DD-RSH-CAM gives a vacancy on the S sublattice in orthorhombic ordered ZnTe0.8S0.2 in Imm2 an E(+2/0) - E_VBM of 0.77 eV and an E_CBM - E(+2/0) of 1.59 eV. r²SCAN gives monoclinic Ba3La3AlGa2Si3 in C2 a formation energy per atom of -0.6 eV/atom.